r2SCAN+U+rVV10 shifted to the HSE06 gap run on RbFeRuCl6 (space group C2) finished: refractive index extrapolated to infinite wavelength = 1.91, electronic part of the relative permittivity (εel) = 3.64, real refractive index (589 nm) = 1.91, long-wavelength birefringence = 0.104, double refraction for 589 nm light = 0.026, threshold energy for direct absorption of 1 per micrometer = 1.14 eV
r2SCAN shifted to the HSE06 gap run on strontium ytterbium rhodium oxide Sr3YbRhO6 (space group R-3c, No. 167) finished: refractive index extrapolated to infinite wavelength = 1.99, electronic part of the relative permittivity (εel) = 3.97, real refractive index (589 nm) = 2.04, long-wavelength birefringence = 0.219, double refraction for 589 nm light = 0.274, V-number = 26
r2SCAN+U shifted to the HSE06 gap run on nickel selenate (NiSeO4) (space group Pmn2_1, No. 31) finished: refractive index extrapolated to infinite wavelength = 1.88, electronic part of the relative permittivity (εel) = 3.54, real refractive index (589 nm) = 1.91, long-wavelength birefringence = 0.093, double refraction for 589 nm light = 0.099, V-number = 40
r2SCAN shifted to the HSE06 gap + SOC run on strontium bismuth sulfide SrBi4S7 (space group Cm, No. 8) finished: refractive index extrapolated to infinite wavelength = 3.32, electronic part of the relative permittivity (εel) = 11.0, real refractive index (589 nm) = 4.09, long-wavelength birefringence = 0.277, double refraction for 589 nm light = 0.508, threshold energy for direct absorption of 1 per micrometer = 1.35 eV
r2SCAN+rVV10 shifted to the HSE06 gap run on Pu2O2BrCl (space group P4mm, No. 99) finished: refractive index extrapolated to infinite wavelength = 2.13, electronic part of the relative permittivity (εel) = 4.55, real refractive index (589 nm) = 2.22, long-wavelength birefringence = 0.065, double refraction for 589 nm light = 0.106, threshold energy for direct absorption of 1 per micrometer = 2.66 eV
r2SCAN+rVV10 shifted to the HSE06 gap run on lanthanum osmium chloride La6OsCl10 (space group P-1, No. 2) finished: refractive index extrapolated to infinite wavelength = 2.68, electronic part of the relative permittivity (εel) = 7.17, real refractive index (589 nm) = 2.22, long-wavelength birefringence = 0.444, double refraction for 589 nm light = 0.425, threshold energy for direct absorption of 1 per micrometer = 0.72 eV
r2SCAN shifted to the HSE06 gap run on cesium rubidium palladium fluoride Cs2RbPdF6 (space group I4/mmm, No. 139) finished: refractive index extrapolated to infinite wavelength = 1.57, electronic part of the relative permittivity (εel) = 2.47, real refractive index (589 nm) = 1.59, long-wavelength birefringence = 0.013, double refraction for 589 nm light = 0.006, V-number = 35
r2SCAN shifted to the HSE06 gap run on Rb2CuClF3 (space group Aea2, No. 41) finished: refractive index extrapolated to infinite wavelength = 1.50, electronic part of the relative permittivity (εel) = 2.26, real refractive index (589 nm) = 1.52, long-wavelength birefringence = 0.027, double refraction for 589 nm light = 0.027, V-number = 52
r2SCAN shifted to the HSE06 gap run on lithium magnesium tin chloride Li2MgSnCl6 (space group R3, No. 146) finished: refractive index extrapolated to infinite wavelength = 1.89, electronic part of the relative permittivity (εel) = 3.56, real refractive index (589 nm) = 1.94, long-wavelength birefringence = 0.014, double refraction for 589 nm light = 0.013, V-number = 23
r2SCAN shifted to the HSE06 gap run on Na2Ge3P3 (space group C2/m, No. 12) finished: refractive index extrapolated to infinite wavelength = 2.92, electronic part of the relative permittivity (εel) = 8.55, real refractive index (589 nm) = 3.36, long-wavelength birefringence = 0.233, double refraction for 589 nm light = 0.222, threshold energy for direct absorption of 1 per micrometer = 2.31 eV
r2SCAN shifted to the HSE06 gap run on NaLi2PSe4 (space group I-42m, No. 121) finished: refractive index extrapolated to infinite wavelength = 2.23, electronic part of the relative permittivity (εel) = 4.98, real refractive index (589 nm) = 2.35, long-wavelength birefringence = 0.059, double refraction for 589 nm light = 0.071, threshold energy for direct absorption of 1 per micrometer = 3.26 eV
r2SCAN shifted to the HSE06 gap run on TlHgRu2O8 (space group C2/m) finished: refractive index extrapolated to infinite wavelength = 3.88, electronic part of the relative permittivity (εel) = 15.1, real refractive index (589 nm) = 2.47, long-wavelength birefringence = 1.498, double refraction for 589 nm light = 0.835, threshold energy for direct absorption of 1 per micrometer = 0.54 eV
r2SCAN shifted to the HSE06 gap run on lanthanum copper zirconium nitride LaCuZr2N4 (space group Cmcm, No. 63) finished: refractive index extrapolated to infinite wavelength = 3.22, electronic part of the relative permittivity (εel) = 10.4, real refractive index (589 nm) = 3.18, long-wavelength birefringence = 0.086, double refraction for 589 nm light = 0.288, threshold energy for direct absorption of 1 per micrometer = 0.95 eV
r2SCAN shifted to the HSE06 gap run on CsAlBP2O8(OH) (space group P2_1/c, No. 14) finished: refractive index extrapolated to infinite wavelength = 1.57, electronic part of the relative permittivity (εel) = 2.48, real refractive index (589 nm) = 1.58, long-wavelength birefringence = 0.010, double refraction for 589 nm light = 0.010, V-number = 91
r2SCAN shifted to the HSE06 gap run on Ba3Hf2O5S2 (space group I4/mmm) finished: refractive index extrapolated to infinite wavelength = 2.14, electronic part of the relative permittivity (εel) = 4.58, real refractive index (589 nm) = 2.20, long-wavelength birefringence = 0.026, double refraction for 589 nm light = 0.034, V-number = 25
r2SCAN+rVV10 shifted to the HSE06 gap run on Rb2NpO2Br4 (space group C2/m) finished: refractive index extrapolated to infinite wavelength = 1.80, electronic part of the relative permittivity (εel) = 3.24, real refractive index (589 nm) = 1.86, long-wavelength birefringence = 0.107, double refraction for 589 nm light = 0.168, threshold energy for direct absorption of 1 per micrometer = 3.09 eV